First-principles data

HSE06+SOC gives the AlAs0.4375P0.5625/Ge heterojunction on Ge(110) a barrier height for holes going from AlAs0.4375P0.5625 to Ge of -1.433 eV, a calculated band gap of AlAs0.4375P0.5625 of 1.990 eV and a calculated band gap of Ge of 0.716 eV.